PBEsol run on Ga₄AlN₄Sb in Imm2, #44 finished: unit cell volume = 269.5 Å³, number of atoms in the cell = 20